First-principles data

Ag1 Pt1 in P6̄m2, no. 187 by PET-OMat-S (machine-learned potential) => volume of the conventional unit cell 32.87 Å³, number of formula units Z 1